Compound & Space group & System & Method & Remark & Result \\
\hline
ZnIn$_{2}$Se$_{2}$S$_{2}$ & P1 & S-site N ($\mathrm{N_{S}}$), site 1a at 0.35 0.37 0.25 & r2SCAN+rVV10 with HSE06 band edges & - & unpaired electrons (charge 0) 1; unpaired electrons (charge -1) 0.00 \\
HfNb3O6 & R-3 & Nb vacancy & r2SCAN with HSE06 band edges & further charges may be stable & unpaired electrons (charge +1) 0.00; unpaired electrons (charge 0) 1; unpaired electrons (charge -1) 2; unpaired electrons (charge -2) 1; unpaired electrons (charge -3) 0.00 \\
SrCu$_{2}$O$_{2}$ & I4$_{1}$/amd & Cu-site Co ($\mathrm{Co_{Cu}}$) & r2SCAN with HSE06 band edges & - & unpaired electrons (charge +1) 3; unpaired electrons (charge 0) 2; unpaired electrons (charge -1) 1 \\
AgAuCl4 & C2/c & O on Cl's site, site 8f at 0.12 0.02 0.41 & r2SCAN+rVV10 with HSE06 band edges & - & unpaired electrons (charge +1) 0.00; unpaired electrons (charge 0) 1; unpaired electrons (charge -1) 0.00 \\
rhombohedral KZn2(BO3)Cl2 & R32, rhombohedral & V_B center & r2SCAN with HSE06 band edges & - & unpaired electrons (charge +2) 1; unpaired electrons (charge +1) 0.00; unpaired electrons (charge 0) 1; unpaired electrons (charge -1) 0.00; unpaired electrons (charge -2) 1; unpaired electrons (charge -3) 0.00 \\
Rh2O3(II)-type aluminum oxide & - & O-site C ($\mathrm{C_{O}}$), site 8d at 0.15 0.39 0.4 & r2SCAN with HSE06 band edges & - & unpaired electrons (charge +4) 0.00; unpaired electrons (charge +2) 0.00; unpaired electrons (charge +1) 1; unpaired electrons (charge -1) 1; unpaired electrons (charge -2) 0.00 \\
NbOF3 & Cmcm & Cl on O's site & r2SCAN+rVV10 with HSE06 band edges & further charges may be stable & unpaired electrons (charge +1) 0.00; unpaired electrons (charge 0) 1 \\
monoclinic scandia & - & O-site C ($\mathrm{C_{O}}$), site 2a at 0 0 0 & r2SCAN with HSE06 band edges & further charges may be stable & unpaired electrons (charge +4) 0.00; unpaired electrons (charge +3) 1; unpaired electrons (charge +2) 2; unpaired electrons (charge +1) 1; unpaired electrons (charge -1) 1 \\
RbI3 & Pnma & Se on I's site, site 4c at 0.13 0.25 0.54 & r2SCAN+rVV10 with HSE06 band edges & - & unpaired electrons (charge +1) 0.00; unpaired electrons (charge 0) 1; unpaired electrons (charge -1) 0.00 \\
BeSnP2 & I-42d & Be on Sn's site & r2SCAN with HSE06 band edges & further charges may be stable & unpaired electrons (charge -1) 1; unpaired electrons (charge -2) 0.00 \\
wolframite-type scandium niobate & P2/c & Sc-site Zr ($\mathrm{Zr_{Sc}}$) & r2SCAN with HSE06 band edges & further charges may be stable & unpaired electrons (charge +1) 0.00; unpaired electrons (charge 0) 1 \\
erbium pyrogermanate (Er$_{2}$Ge$_{2}$O$_{7}$) & - & O self-interstitial ($\mathrm{O_{i}}$) & r2SCAN with HSE06 band edges & further charges may be stable & unpaired electrons (charge +2) 0.00; unpaired electrons (charge +1) 1; unpaired electrons (charge 0) 0.00; unpaired electrons (charge -2) 0.00 \\
Ba2YTaO6 & Fm-3m & Ta on Y's site & r2SCAN with HSE06 band edges & The perfect crystal gains by a distortion that a defect or a carrier set off in another calculation, so it is probably unstable at 0 K, and these numbers are for the undistorted form & unpaired electrons (charge +2) 0.00; unpaired electrons (charge +1) 1; unpaired electrons (charge -1) 3 \\
Na6CdCl8 & Fm-3m & interstitial Cd & r2SCAN with HSE06 band edges & further charges may be stable & unpaired electrons (charge +2) 0.00; unpaired electrons (charge +1) 1; unpaired electrons (charge 0) 0.00 \\
Tb3ONSe2 & C2/m & As on Se's site, site 4i at 0.37 0 0.53 & r2SCAN with HSE06 band edges & further charges may be stable & unpaired electrons (charge +1) 0.00; unpaired electrons (charge 0) 1; unpaired electrons (charge -1) 0.00 \\
Mg$_{2}$GaPN$_{4}$ & Pmn2$_{1}$ & missing N atom ($\mathrm{v_{N}}$), site 4b at 0.22 0.81 0.09 & r2SCAN with HSE06 band edges & further charges may be stable & unpaired electrons (charge +3) 0.00; unpaired electrons (charge +2) 1; unpaired electrons (charge +1) 0.00; unpaired electrons (charge 0) 1; unpaired electrons (charge -1) 0.00 \\